* AgAs2AuNa4 [C2/m, No. 12]: DFT-r2SCAN effective electron mass at 2° to the ab-plane normal 0.11 m₀, electron m* (∥ b) 0.55 m₀, electron effective mass along a direction 2° from [100] 0.97 m₀
* CdCl6CsMn [C2, No. 5]: r2SCAN+U+rVV10 electron m* (∥ b) 5.9 m₀, electron effective mass along [101] 6.1 m₀, effective mass of electrons at an angle of 8° to [10−1] 45 m₀